Simulation summary

Sr3Ru(CN)4 (P1) by r2SCAN+rVV10 -> low-frequency dielectric constant 12.4
SrCd3F8 (Pm-3m), at 6 GPa by PBEsol -> low-frequency dielectric constant 7.0
NaI (Fm-3m) by PBE+D3 -> low-frequency dielectric constant 7.6 [experiment: static permittivity 7.28 (NaCl type)]
Ga2AlN3 (Cm) by PBE -> low-frequency dielectric constant 10.1
wurtzite AlN (P63mc), at 3 GPa by PBE -> low-frequency dielectric constant 8.7 [experiment: AlN (wurtzite, P63mc) at ambient pressure: static permittivity 8.8]
TlSbO3 (P-31c) by r2SCAN+rVV10 -> low-frequency dielectric constant 10.6
CsNaCl2 (Cmcm) by PBEsol -> low-frequency dielectric constant 6.6
NaBaP (P-62m) by r2SCAN -> low-frequency dielectric constant 18.1
SiAsCl (Pmn21) by r2SCAN+rVV10 -> low-frequency dielectric constant 7.2
w-BN (P63mc) by LDA -> low-frequency dielectric constant 6.7 [experiment: BN (cubic): static permittivity 7.1 (polycrystal, 298 K, hot-pressed compact of crystallites, infrared reflectivity oscillator analysis)]
GeSi5N8 (Pm) by PBEsol -> low-frequency dielectric constant 8.5
CsLuO2 (R3m) by r2SCAN -> low-frequency dielectric constant 17.0
InAlN2 (P3m1) by r2SCAN -> low-frequency dielectric constant 10.1
RbLiHfSe3 (Cmcm) by r2SCAN -> low-frequency dielectric constant 35.6
antifluorite Rb2S, at 6 GPa by PBEsol -> low-frequency dielectric constant 5.1
Ge2SiN4 (Cc), -1% uniaxial strain along [010] by PBEsol -> low-frequency dielectric constant 11.2
CaBr2Cl4 (P2/m) by r2SCAN -> low-frequency dielectric constant 15.5
KWO2N (P4mm) by r2SCAN -> low-frequency dielectric constant 33.7
Sn3SeS2 (Pnma) by r2SCAN -> low-frequency dielectric constant 23.9
K2PdBr3Cl (Amm2) by PBEsol (remark: doubtful) -> low-frequency dielectric constant 5.6
ferroelectric NaNO2 by PBEsol -> low-frequency dielectric constant 5.0 [experiment: static permittivity 8 (single crystal, 300 K, largest value)]
Pb2CdO2Cl2 (C2/m) by r2SCAN+rVV10 -> low-frequency dielectric constant 15.1
Tl3NbSe4 (I-43m), on the lattice of Tl3VSe4 by PBE -> low-frequency dielectric constant 19.7
HgSe (P3221) by PBE (remark: doubtful) -> low-frequency dielectric constant 18.6 [experiment: HgSe (zincblende, F-43m): static permittivity 25 (298 K)]